Calculated properties

According to r²SCAN+rVV10, C6H9BrN4O (space group P-1, triclinic) has an enthalpy of formation of -0.2 eV atom⁻¹.
At the r2SCAN meta-GGA level, LaTiSi3 (space group P63/mmc, hexagonal) shows a main component Vzz of the EFG tensor at La of 3.01 ×10²¹ V/m², an electric field gradient asymmetry η at the lanthanum nucleus of 0.00, a La NQCC (absolute value) of 15.0 MHz, a max. NQR freq. (La) of 3.21 MHz, a main component Vzz of the EFG tensor at Ti of -2.47 ×10²¹ V/m² and an electric field gradient asymmetry η at the titanium nucleus of 0.00.
At the r²SCAN+rVV10 with dielectric-dependent hybrid r²SCAN band edges level, I-42d AgInS2 (110)/F-43m GaAs (110) (remark: not checked against measurements) shows a valence band offset (AgInS2 relative to GaAs) of -0.99 eV and a conduction band offset (AgInS2 relative to GaAs) of -0.59 eV.
At the r2SCAN meta-GGA level, ScMg2Ag3 (space group P4/mmm) shows a Mg NQCC (absolute value) of 0.313 MHz and a max. NQR freq. (Mg) of 0.094 MHz.
According to r²SCAN+rVV10, RbKSe3 (space group Cmc21, orthorhombic) has a convex hull distance ΔE_hull of 0.0 meV atom⁻¹, an E_coh per atom of 2.94 eV atom⁻¹ and a ρ_calc of 3.83 g/cm³.
According to r²SCAN with HSE06 band edges, Al_{Mg} in double perovskite strontium magnesium molybdenum oxide (space group I4/m, tetragonal) (in the growth that favours it most) (remark: further charges may be stable) has an energy of formation for net charge +1 with the electron chemical potential at the VBM of -3.19 eV.
According to r2SCAN meta-GGA, α′-gallium sesquisulfide (space group Cc, monoclinic) has a BTE-calculated LTC along the a axis at 300 K using r2SCAN of 7.93 W/(m·K), a κph(300 K) parallel to b from the Peierls–Boltzmann equation at the r²SCAN level of 6.29 W/(m·K), a phonon thermal conductivity along the c axis at 300 K from r2SCAN Boltzmann transport calculations of 10.66 W/(m·K), a phonon mean free path at 50% cumulative lattice thermal conductivity at 300 K (BTE, r2SCAN) of 100.2 nm, an isotopically pure average lattice thermal conductivity at 300 K (r2SCAN, BTE) of 7.99 W/(m·K) and a four-phonon scattering fraction for heat-carrying modes at 300 K from the Boltzmann transport equation with r2SCAN of 11.3 %.
At the r2SCAN meta-GGA level, Sc2ZrRh5B2 (space group P4/mbm, tetragonal) shows a ratio of absorption cross-section to particle volume for a small sphere suspended in water at wavelengths of 400 to 700 nm of 13 μm²/μm³ and a ratio of absorption cross-section to particle volume for a small sphere suspended in water at wavelengths of 700 to 1350 nm of 5.5 μm²/μm³.